HoIr (space group Pm-3m) by r2SCAN+D4 → ΔE<sub>f</sub> -0.96 eV/atom [measured: formation enthalpy = -161 kJ/mol (298 K, high temperature calorimetry)]